TiV2O4 (space group Fd-3m); HSE06, on the structure from r2SCAN+U, of the electrons alone, at long wavelengths; n (HSE06) 2.441; optical birefringence from the HSE06 hybrid functional 0.000